DFT results

[DFT-r2SCAN] tetragonal W2CrB2 (P4/mbm): DOS(E_F) = 0.47 per eV per atom